| formula | space group | theory | remark | result |
|---|---|---|---|---|
| TlAlPAs | P-4m2 | r²SCAN | - | volume of the conventional unit cell (8 atoms) 199.8 Å³ |
| Cs2AuO2Br | Cmcm | r²SCAN+rVV10 | - | conventional cell volume (24 atoms) 614.2 Å³ |
| In8N5P3 | P3m1 | GGA-PBE | - | cell volume (Z = 1) 311.1 Å³ |
| K2ThSeS2 | C2/m | r²SCAN+rVV10 | - | unit-cell volume 716.6 Å³; number of atoms in the cell 24 |
| Cu2TlS2 | I4/mmm | GGA-PBEsol | - | cell volume V (10 atoms) 181.9 Å³ |
| La(OH)2I | P21/m | r²SCAN | - | cell volume V (Z = 2) 189.8 Å³ |
| K2NiF4-type Rb2ZnF4 | I4/mmm | r²SCAN+rVV10 | - | volume of the unit cell (14 atoms) 228.5 Å³; volume per atom 16.32 Å³ |
| SrCr2O4 | Pnma | r²SCAN+U | - | volume of the unit cell (28 atoms) 307.2 Å³; volume per atom 10.97 Å³ |
| NaCdP | Pnma | HSE06+D3 | - | volume of the unit cell (Z = 4) 235.3 Å³ |
| CaCCl | C2/m | r²SCAN | - | cell volume (Z = 4) 267.6 Å³; volume per atom 22.30 Å³ |
| NiRhPt4Al6 | I4/mmm | BEEF-vdW | - | unit cell volume (24 atoms) 345.7 Å³; volume per atom 14.40 Å³ |
| Pd2InSb | Pmma | GGA-PBE | - | unit cell volume 156.5 Å³; number of formula units Z 2 |
| In5Ge | Cmmm | HSE | doubtful: it relaxed to a cell whose proportions differ from the given one's by over 8% | unit cell volume (12 atoms) 304.5 Å³; volume per atom 25.37 Å³ |
| NaZr2AsTe2 | R-3m | PET-OMat-S (machine-learned potential) | - | conventional cell volume (hexagonal axes) 459.9 Å³; number of atoms in the cell 18 |
| MgInGe | F-43m | PET-OMAD-S (machine-learned potential) | - | unit cell volume 288.1 Å³; number of atoms in the cell 12 |
| Ta2CrFe | P4_2/mmc | r²SCAN | - | unit cell volume (16 atoms) 231.3 Å³ |
| CuPt-ordered InGaSb2 | - | LDA | - | conventional cell volume (hexagonal axes) 369.3 Å³; number of atoms in the cell 12 |
| Th2WTeO10 | P-1 | r²SCAN | - | conventional cell volume 413.6 Å³; number of formula units Z 2 |
| HoRu2Ge2 | I4/mmm | GGA-PBEsol | - | unit cell volume (Z = 2) 173.9 Å³; volume per atom 17.39 Å³ |
| W5CoRu5Pt | Imm2 | r²SCAN | - | unit cell volume 344.3 Å³; number of formula units Z 2 |
| cubic RbPbBr3 | Pm-3m | r²SCAN | - | conventional cell volume (5 atoms) 208.2 Å³ |
| Ga2AlBN4 | P-42m | HSE | - | unit cell volume 76.35 Å³; number of formula units Z 1 |
| Y2O2(SO4) | I-42m | r²SCAN | - | cell volume (Z = 2) 228.2 Å³; volume per atom 12.68 Å³ |
| cubic BaF2 | Fm-3m | MACE-MPA-0 (machine-learned potential) | - | unit cell volume 250.3 Å³; number of atoms in the cell 12; volume per atom 20.85 Å³ |
| ScNbRu2Si2 | Pmn2_1 | GGA-PBE | - | unit cell volume (12 atoms) 185.2 Å³ |
| Hg4Zn5CdS6Te4 | Cm | SevenNet-0 (machine-learned potential) | - | conventional cell volume (40 atoms) 1080 Å³ |
| Ag2P2Te3S3 | Cm | PET-OMat-S+D3(BJ) (machine-learned potential) | - | volume of the conventional unit cell 475.1 Å³; number of formula units Z 2 |
| Li3Ca2Cu2As3 | P6_3/mmc | r²SCAN+rVV10 | - | cell volume V (Z = 2) 354.0 Å³; volume per atom 17.70 Å³ |
| K2OsNbO6 | Fm-3m | r²SCAN | - | volume of the unit cell (Z = 4) 490.0 Å³ |
| Bi7Se9Br3 | P3 | r²SCAN+rVV10 | - | unit cell volume (19 atoms) 587.1 Å³ |
| TaZnRhAl | F-43m | r²SCAN+SOC | - | conventional cell volume 239.1 Å³; number of formula units Z 4 |
| alpha-LiAlO2 | - | PET-MAD-S 1.6 (machine-learned potential) | - | unit cell volume (hexagonal axes, Z = 3) 95.41 Å³; volume per atom 7.950 Å³ |